Simulation summary

According to r2SCAN+rVV10, samarium tribromide (SmBr3) (space group Cmcm) has a d_interlayer (bulk) of 6.36 Å and a shortest interlayer contact of 3.89 Å.